Calculated properties

orthorhombic Os₂Si₃ (osmium sesquisilicide) (No. 60) was studied in r2SCAN, where its unit cell volume equals 560.8 Å³ and its number of formula units Z equals 8.